First-principles data

r²SCAN+rVV10 run on amorphous Al67B33 oxynitride with 38% N (remark: a learned potential made the glass) finished: longitudinal speed of sound = 8.59 km/s, transverse speed of sound = 4.79 km/s
optB88-vdW run on SmPd2Al3 [P6/mmm] finished: longitudinal speed of sound = 5.28 km/s, transverse speed of sound = 2.91 km/s, Debye temperature = 368 K
vdW-DF3-opt2 run on Yb [Fm-3m] finished: longitudinal speed of sound = 2.03 km/s, transverse speed of sound = 1.12 km/s, Debye temperature = 101 K; vs experiment: Yb (fcc, Fm-3m): longitudinal speed of sound 1820 m/s; Yb (α, P63/mmc): Debye temperature 118 K (from elastic constants, value at 0 K)
r²SCAN+rVV10 run on Nb0.83Ta0.17Ox glass (remark: a learned potential made the glass) finished: longitudinal speed of sound = 4.34 km/s, transverse speed of sound = 2.45 km/s